Simulation summary

r2SCAN+rVV10 gives LiSrSb (lithium strontium antimonide) (Pnma, no. 62) (300 K) an intragranular κ_lat along the a axis (grain size 100 nm) of 2.5 W/(m K), a single-grain lattice thermal conductivity κl (b axis, 100 nm grain) of 3.2 W/(m K) and a lattice contribution to the thermal conductivity along c within one grain of size 100 nm of 2.1 W/(m K).